HSE06+TS run on CuTe2Cl (Cmce), scheme: MBD-FI, parts: layers finished: exfoliation energy per unit area (HSE06+TS-vdW) = 17.4 meV Å⁻²